Computed values

UCoP2 [I4/mmm] by LDA (remark: doubtful) -> conventional cell volume 234.2 Å³, number of formula units Z 4
Ga2AsCl [Pmn21] by GGA-PBEsol -> volume of the unit cell 167.8 Å³, number of atoms in the cell 8
TiVFe [Cmcm] by r²SCAN -> unit cell volume (12 atoms) 160.4 Å³
MoIr2 [Cmcm] by HISS+SOC -> cell volume (Z = 4) 169.5 Å³
neodymium monosulfide [Fm-3m] by GGA-PBE -> unit-cell volume (8 atoms) 193.4 Å³
Li2NaPb [Fm-3m] by GGA-PBE -> conventional cell volume (Z = 4) 348.1 Å³
SrNbB4 [P6/mmm] by LDA -> cell volume V 64.34 Å³, number of atoms in the cell 6
ZnSnN2 [P21/c] by r²SCAN+D3(BJ) -> conventional cell volume (Z = 4) 224.3 Å³, volume per atom 14.02 Å³
ZrMoSe3Te [P3m1] by r²SCAN+rVV10 -> cell volume 144.2 Å³, number of atoms in the cell 6
PtCu2Al4 [C2/m] by r²SCAN -> cell volume 196.7 Å³, number of formula units Z 2
ordered Sr0.5Ca0.5S [R-3m] by GGA-PBEsol -> unit-cell volume (hexagonal axes, 12 atoms) 292.9 Å³, volume per atom 24.40 Å³
PbVOF4 [Fdd2] by PBE+U -> unit cell volume 1696 Å³, number of atoms in the cell 112
Pb3Sn2S3Se2 [I4mm] by HSE -> volume of the unit cell 545.8 Å³, number of formula units Z 2
SnSiO4 [C2221] by GGA-PBE -> cell volume 418.7 Å³, number of formula units Z 4, volume per atom 17.45 Å³
TiCo2Al [P4/mmm] by PW91 -> volume of the unit cell 49.47 Å³, number of formula units Z 1, volume per atom 12.37 Å³
1T-NiTe2 [P-3m1] by r²SCAN+rVV10 -> unit-cell volume (3 atoms) 67.86 Å³, volume per atom 22.62 Å³